Calculated properties

r2SCAN meta-GGA run on NaW₃O₈ (Amm2) finished: width of the clear window above the lowest plasmon = 1.28 eV, width of the hyperbolic range of photon energy = 0.21 eV, chroma C* = 61, lightness L* = 87, redness a* = -8, yellowness b* = 60
r2SCAN meta-GGA run on AlZr2S4 (Fd-3m) finished: width of the clear window above the lowest plasmon = 0.00 eV, width of the hyperbolic range of photon energy = 0.00 eV, chroma C* = 5, lightness L* = 41, redness a* = 4, yellowness b* = -3